Task: estimate the r²SCAN+rVV10 result for SrScBi2 (R-3m, rhombohedral).
Answer: number of 3d electrons per scandium atom in filled states 1.7, occupied Sc 3d band center relative to the Fermi level -1.19 eV, number of 6s electrons per bismuth atom in filled states 1.8, occupied Bi 6s band center relative to the Fermi level -10.06 eV, number of 6p electrons per bismuth atom in filled states 4.2 and occupied Bi 6p band center relative to the Fermi level -1.44 eV

Task: estimate the DFT-r2SCAN result for Ta4InC2As (P-6m2, hexagonal).
Answer: number of 2p electrons per carbon atom in filled states 3.3, occupied C 2p band center relative to the Fermi level -5.34 eV, number of 4s electrons per arsenic atom in filled states 1.5, occupied As 4s band center relative to the Fermi level -12.42 eV, number of 4p electrons per arsenic atom in filled states 3.6 and occupied As 4p band center relative to the Fermi level -4.52 eV

Task: estimate the DFT-r2SCAN result for Nb3Mn2Fe (P4/mmm).
Answer: number of 4d electrons per niobium atom in filled states 4.3, occupied Nb 4d band center relative to the Fermi level -2.74 eV, number of 3d electrons per manganese atom in filled states 5.9, occupied Mn 3d band center relative to the Fermi level -1.93 eV, number of 3d electrons per iron atom in filled states 6.8 and occupied Fe 3d band center relative to the Fermi level -2.18 eV

Task: estimate the DFT-r2SCAN result for LuOsO4 (P-1).
Answer: number of 5d electrons per lutetium atom in filled states 1.1, Lu 5d-band center vs. VBM (occupied states) -4.29 eV, number of 4f electrons per lutetium atom in filled states 14, Lu 4f-band center vs. VBM (occupied states) -3.04 eV, number of 5d electrons per osmium atom in filled states 5.3 and Os 5d-band center vs. VBM (occupied states) -4.38 eV

Q: What does DFT-r2SCAN give for Zr2TiN3 (I4/mmm)?
A: The number of 4d electrons per zirconium atom in filled states is 2.4, the occupied Zr 4d band center relative to the Fermi level is -4.60 eV, the number of 3d electrons per titanium atom in filled states is 2.5, the occupied Ti 3d band center relative to the Fermi level is -3.23 eV, the number of 2p electrons per nitrogen atom in filled states is 4.2 and the occupied N 2p band center relative to the Fermi level is -5.32 eV.

Task: estimate the r²SCAN+rVV10 result for RbHgTlTe (F-43m, cubic).
Answer: number of 4p electrons per rubidium atom in filled states 6.0, Rb 4p-band center vs. VBM (occupied states) -11.19 eV, number of 5d electrons per mercury atom in filled states 10, Hg 5d-band center vs. VBM (occupied states) -6.48 eV, number of 6s electrons per thallium atom in filled states 1.9 and Tl 6s-band center vs. VBM (occupied states) -5.14 eV

Task: estimate the r²SCAN+rVV10 result for C10H12MnN2O6 (C2/c).
Answer: number of 2p electrons per nitrogen atom in filled states 3.7, N 2p-band center vs. VBM (occupied states) -6.56 eV, number of 1s electrons per hydrogen atom in filled states 0.7, H 1s-band center vs. VBM (occupied states) -6.67 eV, number of 3d electrons per manganese atom in filled states 5.2 and Mn 3d-band center vs. VBM (occupied states) -1.44 eV

Q: What does DFT-r2SCAN give for Ca2ZnP (Amm2, orthorhombic)?
A: The number of 3d electrons per zinc atom in filled states is 10, the occupied Zn 3d band center relative to the Fermi level is -7.60 eV, the number of 3p electrons per phosphorus atom in filled states is 4.9 and the occupied P 3p band center relative to the Fermi level is -3.02 eV.

Task: estimate the DFT-r2SCAN result for K7Ag3O8 (P1).
Answer: number of 3p electrons per potassium atom in filled states 6.0, K 3p-band center vs. VBM (occupied states) -12.59 eV, number of 4d electrons per silver atom in filled states 9.1, Ag 4d-band center vs. VBM (occupied states) -4.35 eV, number of 2p electrons per oxygen atom in filled states 5.1 and O 2p-band center vs. VBM (occupied states) -1.55 eV

Task: estimate the r²SCAN+rVV10 result for TaSe2I2 (C2/m, monoclinic).
Answer: number of 5d electrons per tantalum atom in filled states 3.9, number of 4p electrons per selenium atom in filled states 4.1, Se 4p-band center vs. VBM (occupied states) -3.89 eV, number of 5p electrons per iodine atom in filled states 5.2 and I 5p-band center vs. VBM (occupied states) -2.71 eV

Task: estimate the DFT-r2SCAN result for LaCrSi (Pnma, orthorhombic).
Answer: number of 3p electrons per silicon atom in filled states 3.2 and Si 3p-band center vs. VBM (occupied states) -2.18 eV

Task: estimate the DFT-r2SCAN result for Zn2Ga6Sn (C2/m, monoclinic).
Answer: number of 5s electrons per tin atom in filled states 1.5, occupied Sn 5s band center relative to the Fermi level -6.35 eV, number of 5p electrons per tin atom in filled states 2.1 and occupied Sn 5p band center relative to the Fermi level -3.13 eV

Task: estimate the DFT-r2SCAN result for KSb4F13 (I-4, tetragonal).
Answer: number of 3p electrons per potassium atom in filled states 6.0, K 3p-band center vs. VBM (occupied states) -10.49 eV, number of 5s electrons per antimony atom in filled states 1.7, Sb 5s-band center vs. VBM (occupied states) -4.81 eV, number of 5p electrons per antimony atom in filled states 1.1 and Sb 5p-band center vs. VBM (occupied states) -3.52 eV

Q: What does DFT-r2SCAN give for La2RhSn3 (Cm, monoclinic)?
A: The number of 5s electrons per tin atom in filled states is 1.4, the occupied Sn 5s band center relative to the Fermi level is -7.38 eV, the number of 5p electrons per tin atom in filled states is 2.6 and the occupied Sn 5p band center relative to the Fermi level is -2.49 eV.

Q: What does r²SCAN+rVV10 give for C7H5FeNO5 (P2_1/c, monoclinic)?
A: The number of 2p electrons per carbon atom in filled states is 2.3, the C 2p-band center vs. VBM (occupied states) is -7.06 eV, the number of 2p electrons per oxygen atom in filled states is 4.8 and the O 2p-band center vs. VBM (occupied states) is -5.97 eV.

Task: estimate the DFT-r2SCAN result for Sc3ZrAl4 (Pmma).
Answer: number of 3d electrons per scandium atom in filled states 1.9, occupied Sc 3d band center relative to the Fermi level -1.73 eV, number of 4d electrons per zirconium atom in filled states 3.3, occupied Zr 4d band center relative to the Fermi level -1.77 eV, number of 3p electrons per aluminum atom in filled states 2.4 and occupied Al 3p band center relative to the Fermi level -2.67 eV